DFT results

With r2SCAN+rVV10, we obtain for SnIrSe4 (space group C2/m) a G-modulus of 20.3 GPa, a Young's modulus (Y) of 53.4 GPa, a negative ratio of transverse to axial strain of 0.32, a crystal density of 7.48 g/cm3, a bulk modulus of 43.5 GPa and a universal anisotropic index of 4.8. Calculations on Re3N (space group P-6m2) with r2SCAN+rVV10 yield a G-modulus of 227 GPa and a Young's modulus (Y) of 579 GPa. With r2SCAN+rVV10, we obtain for CuC₆O₆S₂F₄·6H₂O (space group P1̄, No. 2) a bulk modulus of 18 GPa. With r2SCAN, we obtain for Ca₂LaRh (space group Pnma, No. 62) an E_form of -0.40 eV per atom. With r2SCAN+rVV10, we obtain for CsNaNbBr₆ (space group P3̄1c, No. 163) an energy above the convex hull of 89 meV/atom, a cohesive energy (E_coh) of 3.35 eV per atom and a crystal density of 3.47 g/cm3. With r2SCAN + SOC, we obtain for holes in the valence band of CaHf(BO₃)₂ (space group R3̄, No. 148) a thermoelectric power at 600 K and a carrier density of 1e+18 cm⁻³ of 787 μV/K, a thermoelectric power at 600 K and a carrier density of 1e+19 cm⁻³ of 589 μV/K, a thermoelectric power at 600 K and a carrier density of 1e+20 cm⁻³ of 391 μV/K and a thermoelectric power at 600 K and a carrier density of 1e+21 cm⁻³ of 199 μV/K. Calculations on Rb₃Ce₂YTe₆ (space group C2/m, No. 12) (at 300 K) with r2SCAN+rVV10 yield a lattice thermal conductivity κ_L in the a direction of 2.7 W/(m K), a phonon thermal conductivity along b of 2.4 W/(m K) and a c-axis lattice thermal conductivity of 1.8 W/(m K). With r2SCAN, we obtain for Ti5NbRh2 (space group I4/mmm) (remark: metallic, and in good metals electrons carry most of the heat) a ratio of bulk to shear moduli (K/G) of 2.62, a longitudinal wave speed c_L of 5.85 km/s, a v_t of 2.94 km/s, a mean sound velocity v_m of 3.30 km/s, a Debye characteristic temperature of 392 K and a glass limit of κ_lat of 1.0 W/(m K). With r2SCAN+rVV10, we obtain for Na₃Bi₂MnSe₆ (space group P1̄, No. 2) an average atomic basin volume of sodium from Bader analysis of 9.7 Å³, an average atomic basin volume of bismuth from Bader analysis of 23.2 Å³, an average atomic basin volume of manganese from Bader analysis of 11.9 Å³ and an average atomic basin volume of selenium from Bader analysis of 35.0 Å³. With r2SCAN with HSE06 band edges, we obtain for an aluminum-for-titanium substitution in bismuth titanate (Bi₄Ti₃O₁₂) (space group Pc, No. 7) (site 2a at 0.58 0.25 0.36, in the growth that favours it most) (remark: further charges may be stable) a midgap formation energy of 0.06 eV. With Boltzmann equation in PET-OMat, on a structure that the potential relaxed and DFT didn't, we obtain for iron(III) tantalate (FeTaO₄) (space group Cmmm, No. 65) (temperature: 300) a relative coherence contribution to the lattice thermal conductivity at 300 K (BTE, machine-learned potential) of 2.98 %, a proportion of heat-carrying phonon scattering due to 4-phonon interactions at 300 K (Peierls-Boltzmann equation, machine-learning force field) of 8.3 %, a Λ at κ_cum/κ_L = 0.5 (MLP-based phonon BTE, 300 K) of 21.0 nm, a lattice thermal conductivity κ_a at 300 K (Boltzmann transport, ML potential) of 6.17 W/(m K), a BTE-calculated LTC along the b axis at 300 K using a machine-learning force field (MLFF) of 12.11 W/(m K) and a lattice thermal conductivity κ_L in the c direction at 300 K from the phonon BTE with a machine learning interatomic potential of 20.46 W/(m K). With r2SCAN+rVV10 with HSE06 band edges, we obtain for the CaGa₄O₇ (201̄) [C2/c]/MgCO₃ (101̄4) [R3̄c] heterojunction a valence-band edge of CaGa₄O₇ above that of MgCO₃ of 0.96 eV and a conduction-band edge of CaGa₄O₇ above that of MgCO₃ of -1.71 eV. Calculations on Ti₄BC (space group Imma, No. 74) (at 16 GPa) with AM05 yield an average DOS within approximately ±0.4 eV of the Fermi level of 0.673 states/eV per atom. With PBE0, we obtain for a zinc divacancy in IGZO (InGaZnO₄) (space group P2/m, No. 10) (an ordered alloy) (remark: v_Zn–v_Zn can rearrange into a lower defect) a (-/3-) defect level above the top of the valence band of 2.41 eV. With r2SCAN + SOC, we obtain for holes in the valence band of Pt₅PbSi (space group P4/mmm, No. 123) (remark: The undoped crystal's own electrons and holes change the coefficient by 10 μV/K or more up to 10²¹ per cm³ at 300 K, up to 10²¹ at 600 K and up to 10²¹ at 900 K, and the second set's often at heavier doping and lower temperature too. Those values, of which some even have their sign reversed, hang on the overlap, and on giving electrons and holes the same relaxation time. HSE06 gives these bands no gap) a thermoelectric power at 300 K and a carrier density of 1e+18 cm⁻³ of -5 μV/K, a thermoelectric power at 300 K and a carrier density of 1e+19 cm⁻³ of -5 μV/K, a thermoelectric power at 300 K and a carrier density of 1e+20 cm⁻³ of -5 μV/K and a thermoelectric power at 300 K and a carrier density of 1e+21 cm⁻³ of -2 μV/K. Calculations on ZnSc₄Se₂S (space group P2/m, No. 10) with r2SCAN yield a magnitude of C_Q(S) of 1.25 MHz and a S NQR frequency ν_NQR (highest line) of 0.661 MHz. Calculations on Ta₄VMo (space group P4/mmm, No. 123) with r2SCAN yield a total magnetic moment per atom of 0.00 μ_B/atom. Calculations on a lutetium-for-yttrium substitution (next to 3 Ge and 3 Te) in Y₈PtGe₃Te₄ (space group R3̄m, No. 166) (1 in 16) with r2SCAN+rVV10+SOC yield an average DOS within approximately ±0.4 eV of the Fermi level of 0.371 states/eV per atom. Calculations on amorphous LaHfO (atomic ratio La:Hf:O = 18.2:18.2:63.6) with r2SCAN+rVV10 (remark: a learned potential made the glass) yield a ⟨Z*⟩ of Hf of 4.79 e, a ⟨Z*⟩ of La of 4.18 e and a ⟨Z*⟩ of O of -2.57 e. With r2SCAN, we obtain for V₅Ru (space group Cmmm, No. 65) (remark: without LO-TO splitting) a highest phonon wavenumber at q = 0 (without LO–TO splitting) of 307 cm-1. Calculations on Ba2AgZn3In4 (space group P-4m2) with r2SCAN yield a number of 5s electrons per indium atom in filled states of 1.5, a centroid of the occupied In 5s PDOS (E_F = 0) of -5.33 eV, a number of 5p electrons per indium atom in filled states of 2.9 and a centroid of the occupied In 5p PDOS (E_F = 0) of -2.11 eV. Calculations on YTa₂NbO₆ (space group Ama2, No. 40) with HSE06 yield a calculated smallest direct band-gap energy E_g,dir of 2.12 eV and a calculated band gap in the presence of spin-orbit coupling of 2.03 eV. With r2SCAN+U, we obtain for TiV₇O₁₂ (space group P1, No. 1) an energy above the convex hull of 2 meV/atom and a crystal density of 4.86 g/cm3. Calculations on K2Li2TiSe4 (space group C222) with HSE06 yield a crystal density of 3.058 g/cm3, an average nearest-neighbor distance of 2.667 Å, a lattice parameter a of 6.105 Å, a lattice parameter b of 13.32 Å, a c of 6.086 Å and an average Li-site bond length (4 nearest neighbors) of 2.558 Å.